DFT results

HfSnW₂ (space group P2₁/m) by PET-OMat-S (machine-learned potential) => compression modulus 170 GPa
CdPd2Te6 (space group C2/m) by r2SCAN+rVV10 => compression modulus 59 GPa
BeO₂Sr (space group I-42d) by r²SCAN => compression modulus 131 GPa
bismuth oxyselenide (Bi₂O₂Se) (space group I4/mmm) by r²SCAN => compression modulus 87 GPa